Calculated properties

Crystal & Symmetry & Method & Result \\
\hline
Co$_{3}$NiFe$_{4}$ & Im$\bar{3}$m & MEAM (force field) & volume of the unit cell (16 atoms) 185.6 Å³ \\
Ta$_{4}$AlSi & I422 & vdW-DF2 & unit cell volume 209.8 Å³; number of formula units Z 2; volume per atom 17.48 Å³ \\
SrPtZn$_{3}$Ge & P$\bar{6}$m2 & r2SCAN & cell volume V 113.9 Å³; number of formula units Z 1 \\
LiGeBr3 & R3c & r²SCAN+rVV10 & conventional cell volume (hexagonal axes) 827.7 Å³; number of atoms in the cell 30 \\
MgBeSi$_{2}$P$_{4}$ & I$\bar{4}$ & r2SCAN & unit cell volume 299.5 Å³; number of atoms in the cell 16 \\
RbKPdBr$_{4}$ & Pmmm & AM05 & volume of the unit cell (Z = 1) 253.6 Å³ \\
Mg$_{4}$Sn$_{2}$Te$_{3}$I$_{6}$ & P$\bar{3}$m1 & r²SCAN+rVV10 & cell volume (15 atoms) 494.1 Å³; volume per atom 32.94 Å³ \\
CsLiLaRuO6 & F-43m & SCAN+rVV10 & cell volume V 614.6 Å³; number of formula units Z 4 \\
CsClF$_{6}$ & R$\bar{3}$m & SevenNet-0 (machine-learned potential) & volume of the conventional unit cell (hexagonal axes, 24 atoms) 477.2 Å³ \\
BaSrAgSbO6 & I-4 & HSE06 & unit cell volume 278.8 Å³; number of atoms in the cell 20 \\
Sr$_{2}$SiS$_{4}$ & Fddd & r²SCAN+rVV10 & volume of the unit cell (Z = 8) 1492 Å³ \\
BaMg$_{2}$Se$_{3}$ & Immm & r²SCAN+rVV10 & cell volume (Z = 2) 313.3 Å³; volume per atom 26.11 Å³ \\
NbRu$_{3}$ & P6$_{3}$/mmc & r2SCAN & volume of the conventional unit cell 116.2 Å³; number of atoms in the cell 8 \\
MgSO3·5H2O & Cm & r²SCAN+rVV10 & cell volume (Z = 2) 379.6 Å³ \\
C & R$\bar{3}$ & MACE-MPA-0 (machine-learned potential) & volume of the unit cell (hexagonal axes) 132.2 Å³; number of atoms in the cell 24; volume per atom 5.507 Å³ \\
LuNiSi2 & Cmcm & PBEsol & volume of the conventional unit cell (Z = 4) 236.6 Å³ \\
Pr2Cd3Sb4 & C2/c & r²SCAN+rVV10 & unit cell volume (Z = 8) 1927 Å³ \\
LaAuAgGe$_{2}$ & I$\bar{4}$m2 & PBEsol & unit cell volume 202.3 Å³; number of formula units Z 2 \\
Zr5TiPt4Ni2 & Pm & PBEsol & unit-cell volume 208.9 Å³; number of formula units Z 1 \\
Sr2MnUO6 & P21/c & r²SCAN+U & cell volume (Z = 2) 285.4 Å³ \\
Zr$_{2}$VSi$_{2}$ & P4/mbm & SevenNet-0 (machine-learned potential) & cell volume V (10 atoms) 171.6 Å³ \\
V$_{3}$SiO$_{6}$ & P$\bar{1}$ & r²SCAN+U & cell volume V 192.2 Å³; number of atoms in the cell 20 \\
Bi$_{3}$TeS$_{6}$ & P2$_{1}$/m & r²SCAN+rVV10 & conventional cell volume (Z = 2) 541.8 Å³ \\
Ca$_{3}$RhBi$_{2}$ & Pnma & r²SCAN+rVV10 & cell volume 681.6 Å³; number of formula units Z 4 \\
heazlewoodite-type Ni$_{3}$Se$_{2}$ & - & PBEsol & cell volume (hexagonal axes, 15 atoms) 218.0 Å³ \\
Ni$_{3}$Se$_{4}$ & R$\bar{3}$m & r²SCAN+rVV10 & volume of the unit cell (hexagonal axes) 359.9 Å³; number of atoms in the cell 21; volume per atom 17.14 Å³ \\
InSb$_{3}$S$_{2}$Se$_{2}$Te$_{2}$ & Cm & rev-vdW-DF2 & conventional cell volume (20 atoms) 558.6 Å³ \\
Sc$_{2}$InF$_{7}$ & Cmmm & SevenNet-0 (machine-learned potential) & volume of the unit cell 299.8 Å³; number of atoms in the cell 20 \\
MgTl$_{2}$SiSe$_{4}$ & I$\bar{4}$2m & PBEsol & volume of the conventional unit cell (16 atoms) 409.8 Å³; volume per atom 25.61 Å³ \\
SnO$_{2}$ & Ama2 & r2SCAN & unit cell volume 544.2 Å³; number of atoms in the cell 24 \\
CdZnSeTe & P3m1 & Stillinger-Weber (force field) & volume of the conventional unit cell 112.3 Å³; number of formula units Z 1 \\
AuCu3-type YPd$_{3}$ & - & r2SCAN & volume of the unit cell 68.66 Å³; number of atoms in the cell 4 \\